Calculated properties

Calculations on the barium iridium oxide Ba₆IrO₂ [C2/c] with r2SCAN+rVV10 yield an interlayer d-spacing of the bulk of 7.40 angstrom and a minimum interatomic separation between neighbouring layers of 4.67 angstrom.